Calculated properties

Compound; Symmetry; Theory; Direct-transition absorption onset at α = 1 × 10⁴ cm⁻¹ [eV]; Calculated absorption onset relative to the band gap [eV]; Direct-transition absorption onset at α = 10 × 10⁴ cm⁻¹ [eV]; Direct contribution to the absorption coefficient at 589 nm [per μm]; Theoretical maximum power conversion efficiency of a 0.5 μm thick solar cell from direct absorption [%]
BaZnBe2(BO3)2F2; #147; r2SCAN shifted to the HSE06 gap; 7.82; 0.56; 8.40; 0.00; 0.0
Sr2TiF7; #14; r2SCAN+U shifted to the HSE06 gap; 5.45; 2.18; 7.96; 0.00; 0.3
BiBO3; #160; r2SCAN shifted to the HSE06 gap; 4.94; 0.47; 5.07; 0.00; 0.0
CdAlRhO4; P4122; r2SCAN shifted to the HSE06 gap; 3.73; 0.29; 3.97; 0.00; 0.5
SrSeO4; #88; r2SCAN shifted to the HSE06 gap; 6.05; 0.18; 6.83; 0.00; 0.0
PbBiO2(NO3); #8; r2SCAN+rVV10 shifted to the HSE06 gap; 3.45; 0.22; 4.27; 0.00; 1.7
Fr3Hg2F7; #139; r2SCAN shifted to the HSE06 gap; 4.73; 1.72; 5.03; 0.00; 0.0
AgFeF4; #53; r2SCAN+U shifted to the HSE06 gap; 3.39; 0.18; 3.53; 0.00; 1.5
Cs2Rb3KCl6; #12; r2SCAN+rVV10 shifted to the HSE06 gap; 6.33; 0.02; 7.04; 0.00; 0.0
Li4TcO4; #2; r2SCAN shifted to the HSE06 gap; 3.22; 0.02; 3.51; 0.00; 2.6
NaGaPH; #156; r2SCAN shifted to the HSE06 gap; 3.17; 0.54; 3.65; 0.00; 2.4
RbMnICl2; P21/m; r2SCAN+U+rVV10 shifted to the HSE06 gap; 5.18; 0.04; 5.38; 0.00; 0.0
Cs5SbO4F2; #38; r2SCAN+rVV10 shifted to the HSE06 gap; 5.17; 0.49; 5.58; 0.00; 0.0
TiSn(PO4)2; P21/m; r2SCAN+rVV10 shifted to the HSE06 gap; 3.09; 0.07; 3.15; 0.00; 3.5
CsAgSnF6; #149; r2SCAN shifted to the HSE06 gap; 5.76; 1.12; 8.07; 0.00; 0.0
K2Pd(SeO4)2; P-1; r2SCAN shifted to the HSE06 gap; 3.98; 0.13; 5.38; 0.00; 0.1